Calculated properties

With PBEsol, we obtain for Ti₂Ru₃Al (P4/mmm, no. 123) a lowest Γ-point phonon frequency excluding acoustic modes (imaginary reported as negative) of 115.7 1/cm.
Calculations on Sr₂CuCrO₃S (P4/nmm, no. 129) with r2SCAN yield a volume of 14.6 Å^3/atom.
With OFR2, we obtain for WVSi2C4 (P3m1) an average DOS within approximately ±0.2 eV of the Fermi level of 0.391 states/eV per atom.
With r2SCAN+U, we obtain for GaCrVO₆ (P4₂nm, no. 102) an electron effective mass m* of 4.20 m0.
With r2SCAN+U, we obtain for HgCoNpO₆ (C2/c, no. 15) a calculated Eg^dir of 0.94 eV, a bandgap calculated with spin–orbit coupling (SOC) of 0.70 eV and a calculated direct gap Eg,dir with spin-orbit coupling included of 0.70 eV.
With r2SCAN, we obtain for EuSbO₄ (P2₁/c, no. 14) (600 K) a cutoff frequency for 50% of the phonon heat transport in 100 nm grains of 70 1/cm and a cutoff frequency for 90% of the phonon heat transport in 100 nm grains of 297 1/cm.
Calculations on MgInGaSe₄ (I4̄, no. 82) with GW (G0W0 from r2SCAN) yield a calculated Eg^dir of 3.18 eV, a QP renormalization factor Z_VBM of 0.77, a quasi-particle pole strength at the conduction band bottom of 0.80, a bandgap calculated with spin–orbit coupling (SOC) of 3.05 eV and a calculated direct gap Eg,dir with spin-orbit coupling included of 3.05 eV.
Calculations on V11W2 (R-3m) with r2SCAN yield a nearest-neighbour V–V distance of 2.28 Å and a V–W nearest-neighbor distance of 2.78 Å.
Calculations on a Te-site vacancy in AgMg₂GaTe₄ (I4̄2m, no. 121) with r2SCAN+rVV10 with HSE06 band edges yield an emission linewidth at 300 K for hole capture by the +1 charge state of 0.43 eV.
Calculations on BaLaCuTe₃ (Pnma, no. 62) with HSE06, with r2SCAN's spin-orbit correction yield a calculated photodiode band gap of 1.19 eV.
Calculations on CB electrons in BaCu₂GeSeS₃ (P1, no. 1) with HSE06 with spin–orbit coupling yield a Seebeck coefficient at 600 K and a carrier concentration of 1e+18 cm⁻³ of -476 μV/K, a Seebeck coefficient at 600 K and a carrier concentration of 1e+19 cm⁻³ of -281 μV/K and a Seebeck coefficient at 600 K and a carrier concentration of 1e+20 cm⁻³ of -112 μV/K.
With r2SCAN, we obtain for Y2Cu2Al (Immm) a magnetisation μ0M of 0.050 T and a degree of spin polarisation at the Fermi energy of 6 %.
With r2SCAN+U, we obtain for Mn₆O₅F₇ (P1, no. 1) a ΔEf of -2.44 eV/atom.
With rVV10, we obtain for Sn3S2SeTe3 (R3) a ΔEf of -0.19 eV/atom.
With r2SCAN, we obtain for TlCuUS₃ (Cmcm, no. 63) an energy above the ground-state hull of 0.0 meV/atom, a cohesive energy of the solid of 4.57 eV/atom, a crystallographic density Dx of 6.90 g/cc and an energy of formation including the spin-orbit interaction of -1.164 eV/atom.
Calculations on chalcopyrite ZnSiAs₂ (I4̄2d, no. 122) with r2SCAN+rVV10 with independent particles and HSE06's gap yield a polarization anisotropy of the absorption onset of 0.13 eV, an ε∞ (IPA) of 10.36, a theoretical maximum solar cell efficiency for a film 500 nm thick of 13.1 % and an abs. coeff. (589 nm) of 0.10 per μm. Experiment gives ZnSiAs2 (I-42d) an electronic permittivity of 10.475 (along c).
With r2SCAN, we obtain for weberite-type Dy₃TaO₇ (C222₁, no. 20) (remark: signs depend on the cell's orientation) a r41^el of 0.04 pm/V, a r63^el of 0.04 pm/V and a r52^el of 0.04 pm/V.
Calculations on Rb₂Yb₂SbP (P4mm, no. 99) with r2SCAN+rVV10 yield a me* in the ab plane of 1.4 m0 and an electron m* (∥ c) of 0.49 m0.
Calculations on Y₂WN₄ (Pc, no. 7) with r2SCAN yield a calculated Eg^dir of 1.84 eV.
Calculations on W₅Al (P4/mmm, no. 123) with PBEsol yield a lowest Γ-point phonon frequency excluding acoustic modes (imaginary reported as negative) of 71.08 1/cm.
With r2SCAN, we obtain for Sc₃CdB₄Sb₂ (P3̄m1, no. 164) a crystallographic density Dx of 5.40 g/cc, a cohesive energy of the solid of 4.91 eV/atom and a D(EF) of 0.518 per eV per atom.
Calculations on Sr₃Sc₄O₉ (R3̄, no. 148) with r2SCAN+rVV10 yield a hole conductivity effective mass (directional harmonic mean) of 1.179 m0.
With r2SCAN, we obtain for HfNbO₄ (Cmmm, no. 65) a modulus of rigidity of 89.3 GPa, an elastic modulus of 237 GPa, a negative ratio of transverse to axial strain of 0.33, a crystallographic density Dx of 7.56 g/cc, an inverse volume compressibility of 227 GPa and an AU of 1.7.
Calculations on Al₄Se₄TeS (Pmm2, no. 25) with PBEsol yield a hole conductivity effective mass (directional harmonic mean) of 1.446 m0.